- HgLiCsTe2 (#119), lithium vacancy defect, at the chemical potential limit most favorable to the defect: r2SCAN+rVV10 with HSE06 band edges (remark: further charges may be stable) formation energy E_f of the defect with charge 0 for a Fermi level at the top of the valence band 0.76 eV, formation energy E_f of the defect with charge -1 for a Fermi level at the top of the valence band 0.96 eV